Simulation summary

Calculations on GaSb2O6 [P42/mnm] with DFT-r2SCAN yield an E_above_hull of 117 meV atom⁻¹, a cohesive energy of 4.36 eV atom⁻¹, a DOS at the Fermi level of 0.18 per eV per atom, a γ_bare of 3.69 mJ/(mol K²), a density of 6.46 g/cm³ and a formation energy with SOC of -1.571 eV atom⁻¹.

With DFT-r2SCAN, we obtain for Ba3Sr3Ag2In [P-62m] an E_above_hull of 51 meV atom⁻¹, a cohesive energy of 2.42 eV atom⁻¹, a DOS at the Fermi level of 0.96 per eV per atom, a γ_bare of 20.34 mJ/(mol K²) and a density of 4.50 g/cm³.

With DFT-r2SCAN, we obtain for PtIrSr [Imma] an E_above_hull of 23 meV atom⁻¹, a cohesive energy of 5.51 eV atom⁻¹, a DOS at the Fermi level of 0.50 per eV per atom, a γ_bare of 3.51 mJ/(mol K²), a density of 13.56 g/cm³ and a formation energy with SOC of -0.622 eV atom⁻¹.

With DFT-r2SCAN, we obtain for HfRh2Si [Cmcm] an E_above_hull of 20 meV atom⁻¹, a cohesive energy of 6.51 eV atom⁻¹, a DOS at the Fermi level of 0.53 per eV per atom, a γ_bare of 4.96 mJ/(mol K²), a density of 11.33 g/cm³ and a formation energy with SOC of -1.030 eV atom⁻¹.

Calculations on V6YGe6 [P6/mmm] with DFT-r2SCAN yield an E_above_hull of 0.0 meV atom⁻¹, a cohesive energy of 4.73 eV atom⁻¹, a DOS at the Fermi level of 0.28 per eV per atom, a γ_bare of 8.6 mJ/(mol K²) and a density of 6.92 g/cm³.

With DFT-r2SCAN, we obtain for AlInAu6Sr2 [C2/m] an E_above_hull of 91 meV atom⁻¹, a cohesive energy of 3.57 eV atom⁻¹, a DOS at the Fermi level of 0.41 per eV per atom, a γ_bare of 9.8 mJ/(mol K²), a density of 10.3 g/cm³ and a formation energy with SOC of -0.560 eV atom⁻¹.

Calculations on MgLaBa2 [P4mm] with DFT-r2SCAN yield an E_above_hull of 71 meV atom⁻¹, a cohesive energy of 2.42 eV atom⁻¹, a DOS at the Fermi level of 0.92 per eV per atom, a γ_bare of 8.72 mJ/(mol K²) and a density of 3.86 g/cm³.

Calculations on Sc8SiAs3Te4 [R-3m] with DFT-r2SCAN yield an E_above_hull of 26 meV atom⁻¹, a cohesive energy of 4.83 eV atom⁻¹, a DOS at the Fermi level of 0.42 per eV per atom, a γ_bare of 15.7 mJ/(mol K²), a density of 5.08 g/cm³ and a formation energy with SOC of -1.410 eV atom⁻¹.

With DFT-r2SCAN, we obtain for SnPt5Sc6 [P2/m] an E_above_hull of 57 meV atom⁻¹, a cohesive energy of 5.82 eV atom⁻¹, a DOS at the Fermi level of 0.51 per eV per atom, a γ_bare of 14.4 mJ/(mol K²), a density of 10.22 g/cm³ and a formation energy with SOC of -1.149 eV atom⁻¹.

Calculations on InZn28 [I-43m] with DFT-r2SCAN yield an E_above_hull of 68 meV atom⁻¹, a cohesive energy of 1.44 eV atom⁻¹, a DOS at the Fermi level of 0.26 per eV per atom, a γ_bare of 18.0 mJ/(mol K²) and a density of 7.48 g/cm³.

With DFT-r2SCAN, we obtain for GaAuSc2 [Fm-3m] an E_above_hull of 26 meV atom⁻¹, a cohesive energy of 4.32 eV atom⁻¹, a DOS at the Fermi level of 0.48 per eV per atom, a γ_bare of 4.56 mJ/(mol K²), a density of 7.69 g/cm³ and a formation energy with SOC of -0.761 eV atom⁻¹.

With DFT-r2SCAN, we obtain for Mn2C [P-31m] an E_above_hull of 37 meV atom⁻¹, a cohesive energy of 4.73 eV atom⁻¹, a DOS at the Fermi level of 0.58 per eV per atom, a γ_bare of 4.08 mJ/(mol K²) and a density of 6.50 g/cm³.